Computed values

| formula | space group | method | result |
|---|---|---|---|
| Pd$_2$Cu$_2$AgAu$_2$ | C2/m, no. 12 | r²SCAN | unscreened Drude plasma frequency ħω_p 5.99 eV; lowest of the three principal unscreened plasma energies 5.46 eV; plasmonic figure of merit −ε′/ε″ at 633 nm 0.57; solar absorptance of an opaque sample 32 %; T$_{lum}$ (film thickness 10 nm) 32 %; spectral extent of optical hyperbolicity 0.00 eV |
| Zr4TiBi | C2/c | r²SCAN | unscreened Drude plasma frequency ħω_p 1.95 eV; lowest of the three principal unscreened plasma energies 1.50 eV; lowest bulk plasmon energy 16.47 eV; plasmonic figure of merit −ε′/ε″ at 633 nm 0.01; solar absorptance of an opaque sample 41 %; T$_{lum}$ (film thickness 10 nm) 21 % |
| NiIr3 | Cmmm | r²SCAN | unscreened Drude plasma frequency ħω_p 7.89 eV; lowest of the three principal unscreened plasma energies 7.47 eV; plasmonic figure of merit −ε′/ε″ at 633 nm 0.73; solar absorptance of an opaque sample 22 %; T$_{lum}$ (film thickness 10 nm) 12 %; spectral extent of optical hyperbolicity 0.00 eV |
| YAuGa$_5$ | P4/mmm, no. 123 | r²SCAN | unscreened Drude plasma frequency ħω_p 6.00 eV; lowest of the three principal unscreened plasma energies 4.60 eV; lowest bulk plasmon energy 13.91 eV; plasmonic figure of merit −ε′/ε″ at 633 nm 0.15; solar absorptance of an opaque sample 29 %; T$_{lum}$ (film thickness 10 nm) 14 % |
| YRh$_{12}$B$_6$ | R$\bar{3}$m, no. 166 | r²SCAN | unscreened Drude plasma frequency ħω_p 3.19 eV; lowest of the three principal unscreened plasma energies 3.09 eV; lowest bulk plasmon energy 20.48 eV; plasmonic figure of merit −ε′/ε″ at 633 nm 0.12; solar absorptance of an opaque sample 38 %; T$_{lum}$ (film thickness 10 nm) 18 % |
| YMgAgIn | F$\bar{4}$3m, no. 216 | r²SCAN | unscreened Drude plasma frequency ħω_p 5.16 eV; lowest bulk plasmon energy 11.93 eV; onset of interband transitions 0.30 eV; solar absorptance of an opaque sample 43 %; T$_{lum}$ (film thickness 10 nm) 27 %; mean ε2 over 800–2500 nm (interband only, no Drude term) 20 |
| BaMg$_2$Ga$_6$ | Immm, no. 71 | r²SCAN | unscreened Drude plasma frequency ħω_p 4.01 eV; lowest of the three principal unscreened plasma energies 3.65 eV; lowest bulk plasmon energy 12.18 eV; plasmonic figure of merit −ε′/ε″ at 633 nm 0.03; solar absorptance of an opaque sample 40 %; T$_{lum}$ (film thickness 10 nm) 14 % |
| Ca3Pd4Ga7 | C2/m | r²SCAN | unscreened Drude plasma frequency ħω_p 4.02 eV; lowest of the three principal unscreened plasma energies 3.08 eV; lowest bulk plasmon energy 13.08 eV; plasmonic figure of merit −ε′/ε″ at 633 nm 0.58; solar absorptance of an opaque sample 31 %; T$_{lum}$ (film thickness 10 nm) 24 % |
| BaAcPd2P2 | P-3m1 | r²SCAN | unscreened Drude plasma frequency ħω_p 3.49 eV; lowest of the three principal unscreened plasma energies 0.60 eV; lowest bulk plasmon energy 12.39 eV; solar absorptance of an opaque sample 57 %; T$_{lum}$ (film thickness 10 nm) 40 %; spectral extent of optical hyperbolicity 0.27 eV |
| La3Ni4Ge2 | C2/m | r²SCAN | unscreened Drude plasma frequency ħω_p 2.67 eV; lowest of the three principal unscreened plasma energies 1.62 eV; lowest bulk plasmon energy 12.90 eV; plasmonic figure of merit −ε′/ε″ at 633 nm 0.34; solar absorptance of an opaque sample 40 %; T$_{lum}$ (film thickness 10 nm) 30 % |
| NdNi2Sb2 | I4/mmm | r²SCAN | unscreened Drude plasma frequency ħω_p 4.37 eV; lowest of the three principal unscreened plasma energies 4.16 eV; lowest bulk plasmon energy 15.45 eV; plasmonic figure of merit −ε′/ε″ at 633 nm 0.02; solar absorptance of an opaque sample 46 %; T$_{lum}$ (film thickness 10 nm) 31 % |
| YZrPd$_2$ | Amm2, no. 38 | r²SCAN | unscreened Drude plasma frequency ħω_p 3.79 eV; lowest of the three principal unscreened plasma energies 3.61 eV; lowest bulk plasmon energy 11.90 eV; plasmonic figure of merit −ε′/ε″ at 633 nm 0.06; solar absorptance of an opaque sample 43 %; T$_{lum}$ (film thickness 10 nm) 28 % |
| Pd12In3Ge | P4/mmm | r²SCAN | unscreened Drude plasma frequency ħω_p 4.00 eV; lowest of the three principal unscreened plasma energies 3.54 eV; plasmonic figure of merit −ε′/ε″ at 633 nm 0.36; solar absorptance of an opaque sample 37 %; T$_{lum}$ (film thickness 10 nm) 18 %; spectral extent of optical hyperbolicity 0.00 eV |
| Sr8Ag | I4/mmm | r²SCAN | unscreened Drude plasma frequency ħω_p 2.14 eV; lowest of the three principal unscreened plasma energies 1.99 eV; lowest bulk plasmon energy 4.05 eV; width of the transparent region above the plasmon frequency 0.00 eV; plasmonic figure of merit −ε′/ε″ at 633 nm 1.6; solar absorptance of an opaque sample 30 % |
| BaCaAu2Zn2 | P-3m1 | r²SCAN | unscreened Drude plasma frequency ħω_p 4.54 eV; lowest of the three principal unscreened plasma energies 2.18 eV; lowest bulk plasmon energy 7.96 eV; plasmonic figure of merit −ε′/ε″ at 633 nm 0.47; solar absorptance of an opaque sample 36 %; T$_{lum}$ (film thickness 10 nm) 33 % |
| La8PSe4S3 | R-3m | r2SCAN+rVV10 | unscreened Drude plasma frequency ħω_p 3.59 eV; lowest of the three principal unscreened plasma energies 2.89 eV; lowest bulk plasmon energy 2.06 eV; width of the transparent region above the plasmon frequency 0.00 eV; plasmonic figure of merit −ε′/ε″ at 633 nm 0.57; solar absorptance of an opaque sample 46 % |